First-principles data

* orthorhombic ErAsTe in Pnma, #62: DFT (r2SCAN) vibrational entropy (50 K) 15.3 J/(mol K), vibrational entropy (100 K) 46.8 J/(mol K), vibrational entropy (200 K) 91.8 J/(mol K), vibrational entropy (298 K) 120.3 J/(mol K), vibrational entropy (600 K) 171.6 J/(mol K), vibrational entropy (1000 K) 209.7 J/(mol K)
* α-ThC2 in C2/c: DFT (r2SCAN) vibrational entropy (50 K) 7.8 J/(mol K), vibrational entropy (100 K) 22.2 J/(mol K), vibrational entropy (200 K) 47.4 J/(mol K), vibrational entropy (298 K) 67.8 J/(mol K), vibrational entropy (600 K) 111.0 J/(mol K), vibrational entropy (1000 K) 146.4 J/(mol K); vs measured: standard entropy = 70.3 J/(mol K) (α, monoclinic)
* tetragonal BaCu$_{2}$As$_{2}$ (barium copper arsenide) in I4/mmm, #139: DFT (r2SCAN) vibrational entropy (50 K) 33.5 J/(mol K), vibrational entropy (100 K) 86.5 J/(mol K), vibrational entropy (200 K) 161.0 J/(mol K), vibrational entropy (298 K) 208.0 J/(mol K), vibrational entropy (600 K) 294.0 J/(mol K), vibrational entropy (1000 K) 357.0 J/(mol K)
* CaYAgSe3 in P21/m: DFT (r2SCAN) vibrational entropy (50 K) 33.0 J/(mol K), vibrational entropy (100 K) 93.6 J/(mol K), vibrational entropy (200 K) 181.8 J/(mol K), vibrational entropy (298 K) 238.8 J/(mol K), vibrational entropy (600 K) 341.4 J/(mol K), vibrational entropy (1000 K) 417.6 J/(mol K)
* orthorhombic K$_{2}$NiAs$_{2}$ (potassium nickel arsenide) in Cmcm, #63: r2SCAN+rVV10 vibrational entropy (50 K) 29.5 J/(mol K), vibrational entropy (100 K) 79.0 J/(mol K), vibrational entropy (200 K) 151.0 J/(mol K), vibrational entropy (298 K) 197.5 J/(mol K), vibrational entropy (600 K) 282.5 J/(mol K), vibrational entropy (1000 K) 346.0 J/(mol K)
* monoclinic VKP$_{2}$S$_{7}$ in C2, #5: DFT (r2SCAN) vibrational entropy (50 K) 47 J/(mol K), vibrational entropy (100 K) 118 J/(mol K), vibrational entropy (200 K) 235 J/(mol K), vibrational entropy (298 K) 324 J/(mol K), vibrational entropy (600 K) 499 J/(mol K), vibrational entropy (1000 K) 636 J/(mol K)
* rhombohedral MgAl$_{10}$O$_{16}$ (magnesium aluminum oxide) in R3m, #160: DFT (r2SCAN) vibrational entropy (50 K) 3 J/(mol K), vibrational entropy (100 K) 32 J/(mol K), vibrational entropy (200 K) 154 J/(mol K), vibrational entropy (298 K) 297 J/(mol K), vibrational entropy (600 K) 664 J/(mol K), vibrational entropy (1000 K) 980 J/(mol K)
* Y4GeO8 in Pnma: DFT (r2SCAN) vibrational entropy (50 K) 14 J/(mol K), vibrational entropy (100 K) 58 J/(mol K), vibrational entropy (200 K) 164 J/(mol K), vibrational entropy (298 K) 255 J/(mol K), vibrational entropy (600 K) 451 J/(mol K), vibrational entropy (1000 K) 610 J/(mol K)
* YbCdPb in P-62m: DFT (r2SCAN) vibrational entropy (50 K) 37.2 J/(mol K), vibrational entropy (100 K) 78.9 J/(mol K), vibrational entropy (200 K) 127.8 J/(mol K), vibrational entropy (298 K) 157.2 J/(mol K), vibrational entropy (600 K) 209.1 J/(mol K), vibrational entropy (1000 K) 247.2 J/(mol K)
* TiFeCoAl in F-43m: DFT (r2SCAN) vibrational entropy (50 K) 1.6 J/(mol K), vibrational entropy (100 K) 13.2 J/(mol K), vibrational entropy (200 K) 50.4 J/(mol K), vibrational entropy (298 K) 82.0 J/(mol K), vibrational entropy (600 K) 146.0 J/(mol K), vibrational entropy (1000 K) 196.0 J/(mol K)
* orthorhombic YbAl$_{2}$S$_{4}$ (ytterbium aluminum sulfide) in Cccm, #66: DFT (r2SCAN) vibrational entropy (50 K) 22.4 J/(mol K), vibrational entropy (100 K) 63.7 J/(mol K), vibrational entropy (200 K) 138.6 J/(mol K), vibrational entropy (298 K) 194.6 J/(mol K), vibrational entropy (600 K) 307.3 J/(mol K), vibrational entropy (1000 K) 394.8 J/(mol K)
* trigonal ordered Hg$_{0.5}$Cd$_{0.5}$Te in P3m1, #156: r2SCAN+rVV10 vibrational entropy (50 K) 26.6 J/(mol K), vibrational entropy (100 K) 51.6 J/(mol K), vibrational entropy (200 K) 83.0 J/(mol K), vibrational entropy (298 K) 102.2 J/(mol K), vibrational entropy (600 K) 136.8 J/(mol K), vibrational entropy (1000 K) 162.2 J/(mol K)
* Ta5S8 in P63/mmc: DFT (r2SCAN) vibrational entropy (50 K) 23 J/(mol K), vibrational entropy (100 K) 87 J/(mol K), vibrational entropy (200 K) 221 J/(mol K), vibrational entropy (298 K) 326 J/(mol K), vibrational entropy (600 K) 537 J/(mol K), vibrational entropy (1000 K) 699 J/(mol K)
* rhombohedral ordered Hg$_{0.5}$Zn$_{0.5}$Te in R3m, #160: r2SCAN+rVV10 vibrational entropy (50 K) 23.2 J/(mol K), vibrational entropy (100 K) 46.4 J/(mol K), vibrational entropy (200 K) 77.2 J/(mol K), vibrational entropy (298 K) 96.2 J/(mol K), vibrational entropy (600 K) 130.6 J/(mol K), vibrational entropy (1000 K) 156.0 J/(mol K)
* CsAg4Cl7 in Immm: r2SCAN+rVV10 vibrational entropy (50 K) 100 J/(mol K), vibrational entropy (100 K) 232 J/(mol K), vibrational entropy (200 K) 410 J/(mol K), vibrational entropy (298 K) 523 J/(mol K), vibrational entropy (600 K) 730 J/(mol K), vibrational entropy (1000 K) 881 J/(mol K)
* Ga2Ti7O6 in C2/m: DFT (r2SCAN) vibrational entropy (50 K) 9 J/(mol K), vibrational entropy (100 K) 56 J/(mol K), vibrational entropy (200 K) 180 J/(mol K), vibrational entropy (298 K) 288 J/(mol K), vibrational entropy (600 K) 520 J/(mol K), vibrational entropy (1000 K) 705 J/(mol K)
* monoclinic LaSiF$_{7}$ in P2$_{1}$/c, #14: DFT (r2SCAN) vibrational entropy (50 K) 18.0 J/(mol K), vibrational entropy (100 K) 57.6 J/(mol K), vibrational entropy (200 K) 134.1 J/(mol K), vibrational entropy (298 K) 198.0 J/(mol K), vibrational entropy (600 K) 333.9 J/(mol K), vibrational entropy (1000 K) 442.8 J/(mol K)
* MnRh in Pm-3m: DFT (r2SCAN) vibrational entropy (50 K) 5.2 J/(mol K), vibrational entropy (100 K) 19.8 J/(mol K), vibrational entropy (200 K) 46.0 J/(mol K), vibrational entropy (298 K) 64.0 J/(mol K), vibrational entropy (600 K) 97.8 J/(mol K), vibrational entropy (1000 K) 123.0 J/(mol K)
* orthorhombic CaLu$_{2}$O$_{4}$ (calcium lutetium oxide) in Pnma, #62: DFT (r2SCAN) vibrational entropy (50 K) 11.9 J/(mol K), vibrational entropy (100 K) 43.4 J/(mol K), vibrational entropy (200 K) 108.5 J/(mol K), vibrational entropy (298 K) 161.0 J/(mol K), vibrational entropy (600 K) 270.9 J/(mol K), vibrational entropy (1000 K) 357.0 J/(mol K)
* triclinic V$_{2}$ZnTe$_{2}$O$_{10}$ in P$\bar{1}$, #2: DFT (r2SCAN) vibrational entropy (50 K) 20 J/(mol K), vibrational entropy (100 K) 75 J/(mol K), vibrational entropy (200 K) 192 J/(mol K), vibrational entropy (298 K) 292 J/(mol K), vibrational entropy (600 K) 513 J/(mol K), vibrational entropy (1000 K) 694 J/(mol K)
* orthorhombic CaZnO$_{2}$ (calcium zinc oxide) in Pnma, #62: DFT (r2SCAN) vibrational entropy (50 K) 4.8 J/(mol K), vibrational entropy (100 K) 20.8 J/(mol K), vibrational entropy (200 K) 57.6 J/(mol K), vibrational entropy (298 K) 88.0 J/(mol K), vibrational entropy (600 K) 151.2 J/(mol K), vibrational entropy (1000 K) 200.4 J/(mol K)
* orthorhombic Ti$_{2}$S (titanium sulfide) in Pnnm, #58: DFT (r2SCAN) vibrational entropy (50 K) 1.8 J/(mol K), vibrational entropy (100 K) 12.3 J/(mol K), vibrational entropy (200 K) 41.7 J/(mol K), vibrational entropy (298 K) 66.0 J/(mol K), vibrational entropy (600 K) 114.3 J/(mol K), vibrational entropy (1000 K) 151.8 J/(mol K)
* L21 InCu$_{2}$La: DFT (r2SCAN) vibrational entropy (50 K) 35.6 J/(mol K), vibrational entropy (100 K) 85.2 J/(mol K), vibrational entropy (200 K) 148.0 J/(mol K), vibrational entropy (298 K) 186.4 J/(mol K), vibrational entropy (600 K) 255.6 J/(mol K), vibrational entropy (1000 K) 306.4 J/(mol K)
* Al2O3 in Pna21: DFT (r2SCAN) vibrational entropy (50 K) 1.0 J/(mol K), vibrational entropy (100 K) 6.5 J/(mol K), vibrational entropy (200 K) 30.0 J/(mol K), vibrational entropy (298 K) 56.5 J/(mol K), vibrational entropy (600 K) 124.0 J/(mol K), vibrational entropy (1000 K) 182.5 J/(mol K); vs measured: Al2O3 (hexagonal, R-3c): standard entropy = 51 J/(mol K) (298.15 K)
* Ba2Mg2As2O in C2/m: DFT (r2SCAN) vibrational entropy (50 K) 32.2 J/(mol K), vibrational entropy (100 K) 88.9 J/(mol K), vibrational entropy (200 K) 178.5 J/(mol K), vibrational entropy (298 K) 240.1 J/(mol K), vibrational entropy (600 K) 356.3 J/(mol K), vibrational entropy (1000 K) 443.8 J/(mol K)
* cubic AgSc$_{5}$Se$_{8}$ (silver scandium selenide) in F$\bar{4}$3m, #216: r2SCAN+rVV10 vibrational entropy (50 K) 64 J/(mol K), vibrational entropy (100 K) 182 J/(mol K), vibrational entropy (200 K) 372 J/(mol K), vibrational entropy (298 K) 500 J/(mol K), vibrational entropy (600 K) 736 J/(mol K), vibrational entropy (1000 K) 914 J/(mol K)
* tetragonal SeO$_{2}$ in P4$_{2}$/mbc, #135: r2SCAN+rVV10 vibrational entropy (50 K) 7.2 J/(mol K), vibrational entropy (100 K) 20.4 J/(mol K), vibrational entropy (200 K) 45.9 J/(mol K), vibrational entropy (298 K) 66.6 J/(mol K), vibrational entropy (600 K) 110.7 J/(mol K), vibrational entropy (1000 K) 146.7 J/(mol K); vs measured: standard entropy = 15.94 cal/(mol K) (298 K)
* tetragonal Pb$_{2}$InI$_{5}$ (lead indium iodide) in I4/mcm, #140: r2SCAN+rVV10 vibrational entropy (50 K) 156.8 J/(mol K), vibrational entropy (100 K) 276.8 J/(mol K), vibrational entropy (200 K) 409.6 J/(mol K), vibrational entropy (298 K) 488.0 J/(mol K), vibrational entropy (600 K) 627.2 J/(mol K), vibrational entropy (1000 K) 728.8 J/(mol K)
* monoclinic KOH in P2$_{1}$/c, #14: DFT (r2SCAN) vibrational entropy (50 K) 6.6 J/(mol K), vibrational entropy (100 K) 23.1 J/(mol K), vibrational entropy (200 K) 50.7 J/(mol K), vibrational entropy (298 K) 69.9 J/(mol K), vibrational entropy (600 K) 109.8 J/(mol K), vibrational entropy (1000 K) 142.2 J/(mol K); vs measured: KOH (orthorhombic): standard entropy = 79 J/(mol K)
* hexagonal ScTe (scandium telluride) in P6$_{3}$/mmc, #194: DFT (r2SCAN) vibrational entropy (50 K) 9.6 J/(mol K), vibrational entropy (100 K) 28.4 J/(mol K), vibrational entropy (200 K) 56.8 J/(mol K), vibrational entropy (298 K) 75.4 J/(mol K), vibrational entropy (600 K) 109.6 J/(mol K), vibrational entropy (1000 K) 134.8 J/(mol K)
* orthorhombic Gd$_{7}$LuO$_{12}$ (gadolinium lutetium oxide) in I2$_{1}$2$_{1}$2$_{1}$, #24: DFT (r2SCAN) vibrational entropy (50 K) 36 J/(mol K), vibrational entropy (100 K) 126 J/(mol K), vibrational entropy (200 K) 312 J/(mol K), vibrational entropy (298 K) 464 J/(mol K), vibrational entropy (600 K) 780 J/(mol K), vibrational entropy (1000 K) 1026 J/(mol K)
* orthorhombic Y$_{2}$O$_{2}$Te in Fddd, #70: DFT (r2SCAN) vibrational entropy (50 K) 14.0 J/(mol K), vibrational entropy (100 K) 44.5 J/(mol K), vibrational entropy (200 K) 98.0 J/(mol K), vibrational entropy (298 K) 139.0 J/(mol K), vibrational entropy (600 K) 219.5 J/(mol K), vibrational entropy (1000 K) 282.0 J/(mol K)